DFT results

When Ba3SnAs3 (Pnma) is calculated with r2SCAN+rVV10, the barycentre of the filled part of the As 4s band referenced to the Fermi energy is -10.52 eV, the 4p-projected electron count per As site in the occupied bands is 4.5 and the barycentre of the filled part of the As 4p band referenced to the Fermi energy is -2.35 eV.
We ran r2SCAN+rVV10 shifted to the HSE06 gap on PaS4I (P21/m) and found that its calculated blueshift of the absorption onset from the bandgap is 0.33 eV, its energy at which direct absorption first reaches 10 per micrometre is 2.52 eV, its α_dir(589 nm) is 0.88 per μm and its ideal solar cell efficiency for a 0.5 μm thick absorber with direct absorption only is 17.0 %.
We ran r2SCAN on Na3Sr2OsO6 (C2/m) and found that its me* (DOS) is 11 mₑ, its effective conduction band density of states (300 K) is 8.6e+20 per cm³, its separation between the lowest conduction band and the next one of the same spin is 0.01 eV, its effective mass of holes is 8.3 mₑ, its density of states effective mass of holes is 8.3 mₑ and its valence-band effective DOS at 300 K is 6e+20 per cm³.
We ran r2SCAN+rVV10 and r2SCAN on ZnMoO4 (C2/c) and found that its wavenumber of the most intense infrared band is 613 cm^-1, its band strength A of the most intense IR absorption is 1833 km/mol, its total integrated IR intensity is 5233 km/mol and its max. polar LO freq. is 940 cm^-1.
When electrons in Ag2CdSnS4 (Pc) is calculated with HSE06 with spin–orbit coupling, the absolute Seebeck coefficient S(T = 300 K) at doping level N = 1e+18 cm⁻³ is -271 uV/K, the absolute Seebeck coefficient S(T = 300 K) at doping level N = 1e+19 cm⁻³ is -106 uV/K and the absolute Seebeck coefficient S(T = 300 K) at doping level N = 1e+20 cm⁻³ is -29 uV/K.
We ran r2SCAN on Cu8AlSi2 (Immm) and found that its volume per atom is 12.3 Å³/atom.
When an In(110) [I4/mmm]/Cu6Sn5(001) [C2/c] stack, lattice match 3 is calculated with r2SCAN+rVV10, the W_sep is 1.52 J/m², the shortest nearest-neighbor distance across the interface is 2.59 Å and the Φ(In) − Φ(Cu6Sn5) is -0.429 eV.
When La2Cu2Al (C2/c) is calculated with r2SCAN, the bandwidth of hyperbolic dispersion is 0.00 eV and the ⟨ε2^inter⟩ (800–2500 nm) is 47.
We ran LAK on HfRuCoAl (F-43m) (with the lattice vectors of HfRuIrAl) and found that its maximum local spin moment is 0.849 μ_B.
When Mg on La's site in LaSbS2Br2 (P21/c) (site 4e at 0.38 0.62 0.26) is calculated with r2SCAN+rVV10 with HSE06 band edges (remark: further charges may be stable), the (1-/1+) defect level above the top of the valence band is 0.61 eV and the (1-/1+) defect level below the bottom of the conduction band is 2.38 eV.
We ran r2SCAN+rVV10 with HSE06 band edges on I4mm Pb2ZrTiO6(110) [perovskite (100)] on Fd-3m MgAl2O4(100) and found that its valence band offset (Pb2ZrTiO6 relative to MgAl2O4) is 0.81 eV.
When SrPdPtSi2 (I-4m2) is calculated with r2SCAN, the bare intraband plasma frequency ħω_p is 5.35 eV, the smallest principal value of unscreened ħω_p is 5.22 eV, the lowest volume plasmon energy Ep is 14.60 eV, the plasmonic quality factor −ε1/ε2 at 633 nm is 0.74, the solar absorptance at zero transmittance is 36 % and the fraction of daylight transmitted by a 10-nm-thick film is 50 %.
We ran HSE06 on the (01-18) surface of CdGaSbS (R3m) (ending in GaSb over CdS, from the bulk band edges) and found that its valence band maximum below the vacuum level is 4.99 eV.
We ran r2SCAN-L on Nb4CN3 (P-3m1) and found that its volume per atom is 10.8 Å³/atom.
We ran r2SCAN on Tl3TbAs2O6 (P-3m1) and found that its volume per atom is 18.5 Å³/atom.
We ran HSE06 with spin–orbit coupling on hole carriers in CdGaON (Pca21) and found that its (PF/τ)_max (300 K) is 12 ×10¹⁰ W/(m K² s), its (PF/τ)_max (600 K) is 27 ×10¹⁰ W/(m K² s) and its (PF/τ)_max (900 K) is 39 ×10¹⁰ W/(m K² s).
When K2SmP2S7 (C2) is calculated with r2SCAN+rVV10, the energy offset between the first and second valence bands is 0.01 eV.
When Sr10TiRu4O20 (I4/mmm) is calculated with r2SCAN, the net magnetic moment μ is 0.00 μB/atom.
We ran r2SCAN+rVV10 with HSE06 band edges on I4/mcm W5Si3(110) on Pm-3m CsBr(110) (remark: this method failed a lab check: a barrier's change between two metals on one substrate) and found that its n-SBH is 1.74 eV and its p-SBH is 3.83 eV.
We ran r2SCAN+rVV10 with HSE06 band edges on an aluminum atom occupying a silicon lattice site in BaGeSiS4 (P21/m) (growth conditions giving the lowest defect formation energy) and found that its defect formation energy ΔHD,q (q = +1, EF = EV) is 0.87 eV, its defect formation energy ΔHD,q (q = 0, EF = EV) is 1.28 eV and its defect formation energy ΔHD,q (q = -1, EF = EV) is 2.19 eV.
We ran r2SCAN on Mn substituting for Al or Ga at the Al0.25Ga0.75N/GaN(0001) interface (2.85 x 10^14 cm^-2) and found that its relative energy (Ga site in bulk-like GaN vs. main interface site) is 0.01 eV, its relative energy for Ga-site substitution in the 5th GaN atomic layer (main interface site taken as zero) is 0.01 eV, its E_rel (replacing Ga, GaN atomic layer 3, ref. main interface site) is 0.01 eV, its E(Ga site, 1st atomic layer of GaN) − E(main interface site) is 0.00 eV, its E(Al site, 2nd Al0.25Ga0.75N atomic layer) − E(main interface site) is 0.03 eV and its relative energy (Al site in bulk-like Al0.25Ga0.75N vs. main interface site) is 0.04 eV.
We ran HSE06 with spin–orbit coupling on free carriers (electrons) in BaScSe2F (P4/mmm) and found that its absolute Seebeck coefficient S(T = 300 K) at doping level N = 1e+18 cm⁻³ is -408 uV/K, its absolute Seebeck coefficient S(T = 300 K) at doping level N = 1e+19 cm⁻³ is -218 uV/K and its absolute Seebeck coefficient S(T = 300 K) at doping level N = 1e+20 cm⁻³ is -73 uV/K.
We ran r2SCAN+rVV10 on a FeSn(0001) [P6/mmm]/GaN(10-10) [P63mc] stack (remark: this method failed a lab check: work of separation) and found that its W_sep is 2.09 J/m².
We ran r2SCAN on KTbP4O12 (P21) and found that its effective hole mass parallel to b is 2.8 mₑ, its effective mass of holes at an angle of 16° to [10−1] is 6.5 mₑ and its effective mass of holes at an angle of 21° to [101] is 25 mₑ.
When CaZn2TeO6 (R3) is calculated with r2SCAN, the spontaneous electric polarisation (Ps) is 49.1 μC/cm², the ferroelectric switching barrier (upper bound) is 38.7 meV/atom, the upper bound on the polar well depth is -13.2 meV/atom, the upper bound on the ideal switching field is 31.6 MV/cm and the E_nonpolar − E_polar is -13.2 meV/atom.
We ran PBEsol on Ge2BiSbS5 (Cm) and found that its calculated band gap Eg is 0.22 eV.
When Sr3CaCl8 (Pm-3m) is calculated with rVV10, the formation enthalpy is -2.73 eV atom⁻¹.
When Cs3Zr2I9 (P63/mmc) is calculated with r2SCAN+rVV10, the band gap pressure coefficient is -78.1 meV/GPa, the calculated dE_g/d ln V is 1.10 eV, the calculated direct band gap deformation potential ∂Eg,dir/∂ln V is 0.40 eV and the B is 14.1 GPa.
We ran PBEsol on HfSn3O8 (C2/m) and found that its volume per atom is 12.3 Å³/atom.
When tetradymite (Bi2Te2S) is calculated with r2SCAN+rVV10, the vibrational Helmholtz energy A_vib at 50 K is 17 meV/atom, the vibrational Helmholtz energy A_vib at 100 K is 9 meV/atom, the vibrational Helmholtz energy A_vib at 200 K is -22 meV/atom, the vibrational Helmholtz energy A_vib at 298 K is -65 meV/atom, the vibrational Helmholtz energy A_vib at 600 K is -240 meV/atom and the vibrational Helmholtz energy A_vib at 1000 K is -533 meV/atom.
When YMgBi2 (P4/nmm) is calculated with r2SCAN+rVV10, the net spin magnetic moment including spin–orbit interaction is 0.48 μB per formula unit.
When Na2B2Se7 (C2/c) is calculated with r2SCAN, the me* (DOS) is 1.6 mₑ, the effective conduction band density of states (300 K) is 5.2e+19 per cm³, the ΔE to next CB is 0.26 eV, the effective mass of holes is 1.8 mₑ, the density of states effective mass of holes is 2.3 mₑ and the valence-band effective DOS at 300 K is 8.9e+19 per cm³.